Calculated properties

compound  symmetry  case  functional  remark  result
cubic Li3Sb (100)/cubic GaSb (110) interface  -  -  r2SCAN+rVV10 with HSE06 band edges  -  valence offset (film less substrate) 0.06 eV; conduction offset (film less substrate) 0.47 eV
Cd2HgMgSe4  I-42m, No. 121  missing Mg atom, under the most favorable growth conditions for the defect  r2SCAN+rVV10 with HSE06 band edges  further charges may be stable  formation energy with Fermi level in mid gap 1.68 eV
C32H22CuN8O4S4  P1, No. 1  -  r2SCAN+rVV10 shifted to the HSE06 gap  -  calculated onset above band gap 0.03 eV; onset of direct absorption at 10 per μm 2.87 eV; direct absorption at 589 nm 1.3 per μm; efficiency of an ideal solar cell 0.5 μm thick by direct absorption 20.0 %
cubic Ag (111) grown on tetragonal Ca4As2O (001), coincidence cell 2  -  -  r2SCAN+rVV10  -  shortest distance across 2.77 Å; interface dipole 1.96 eV
AgIn(SO4)2  C2/m  interstitial O  r2SCAN with HSE06 band edges  further charges may be stable  transition level above valence band (0/-1) 1.64 eV; transition level below conduction band (0/-1) 2.67 eV; transition level above valence band (-1/-2) 3.41 eV; transition level below conduction band (-1/-2) 0.90 eV
Ni3Mn2La  P6/mmm, No. 191  -  r2SCAN meta-GGA  -  states at the Fermi level 0.50 per eV per atom
Sn3PdSc3  C2/m, No. 12  -  r2SCAN meta-GGA  -  mean Bader basin volume (Sc) 13.0 Å³; mean Bader basin volume (Pd) 23.8 Å³; mean Bader basin volume (Sn) 31.0 Å³
Mg4Hg2S2Te3Se  Cm, No. 8  -  GLLB-SC  -  calculated band gap 1.1 eV
ZnSrBaN2  I4mm, No. 107  -  r2SCAN meta-GGA  -  bulk over shear modulus 2.21; longitudinal sound speed 4.49 km/s; transverse sound speed 2.39 km/s; mean sound speed 2.67 km/s; Debye temperature 289 K; minimum lattice thermal conductivity 0.68 W/(m K)
RbSnCl3 (rubidium trichlorostannate)  P21/m, No. 11  (100) slab, film 22.0 angstroms in thickness  r2SCAN+D3(BJ)-ATM  -  surface energy 0.2 J/m2
PtRh2Sb  Immm, No. 71  -  r2SCAN meta-GGA  -  electrons per atom (filled shells, Sb 5p) 3.1; band centre from the Fermi level (filled shells, Sb 5p) -5.24 eV
VTlCs2OF5  I4mm, No. 107  -  r2SCAN+U  -  distance to the next valence band of its spin 1.28 eV; distance to the valence top of the other spin 1.32 eV
In2S3  P-3m1  -  r2SCAN+rVV10  -  calculated layer band gap 1.45 eV; calculated layer least direct gap 1.62 eV
Bi3La5  P63/mcm, No. 193  -  r2SCAN+rVV10  -  elastic constant (C11) 101 GPa; elastic constant (C12) 46.4 GPa; elastic constant (C13) 27.2 GPa; elastic constant (C33) 90.3 GPa; elastic constant (C44) 26.2 GPa
Te2As2Se  R-3m, No. 166  -  r2SCAN+D3(BJ)  -  lowest optical phonon at the zone centre (negative if imaginary) 51.82 cm⁻¹
Pd3Ni2  C2/c, No. 15  j: 0.1, double counting: fixed, bands: pbesol, kelvin: 600  PBEsol+DMFT at 600 K with J = 0.1 eV and a fixed double counting  -  magnetic ions' share of the states at the poorer edge of the gap by DMFT, taken as 0 if there is no gap or a wide band sets it 0.00 %
O1-nickel(IV) oxide  -  -  r2SCAN+rVV10  -  volume 10 Å³/atom
Ca4S3  R-3m, No. 166  -  r2SCAN+rVV10  metallic, and in good metals electrons carry most of the heat  bulk over shear modulus 1.67; longitudinal sound speed 6.04 km/s; transverse sound speed 3.48 km/s; mean sound speed 3.87 km/s; Debye temperature 390 K; minimum lattice thermal conductivity 0.83 W/(m K)
Ba3NiRuSbO9  P-3m1  121Sb Mössbauer spectrum  r2SCAN meta-GGA  -  isomer shift against InSb (Sb) 7.60 mm/s; quadrupole coupling (Sb) -0.41 mm/s; field gradient Vzz (Sb) 0.94 ×10²¹ V/m²; field gradient's asymmetry (Sb) 0.73
WN  Pnma  -  r2SCAN meta-GGA  -  mean Bader basin volume (W) 11.1 Å³; mean Bader basin volume (N) 9.2 Å³
RuNa3H7  P42/mnm, No. 136  -  r2SCAN meta-GGA  -  bulk modulus 31 GPa
MoWAg2O6  Fm-3m, No. 225  -  r2SCAN meta-GGA  -  least plasma energy over polarisations 4.80 eV; ratio of the second-greatest to the greatest of the three principal plasma energies 1; share of sunlight that a flat surface absorbs 50 %; transmittance of daylight through a film 200 nm thick 9 %; plasmonic quality −ε1/ε2 at 555 nm 0.00; reflectance at 555 nm 6 %
Rb2Co(H2P2O7)2·2H2O  P-1  -  r2SCAN+U  -  electron density of states mass 17 m_e; effective density of conduction states at 300 K 1.7e+21 per cm³; distance to the next conduction band of its spin 0.90 eV; distance to the conduction bottom of the other spin 0.87 eV; hole density of states mass 17 m_e; effective density of valence states at 300 K 1.7e+21 per cm³
RhTi2Ge2  C2/m, No. 12  -  r2SCAN meta-GGA  -  formation energy -0.7 eV/atom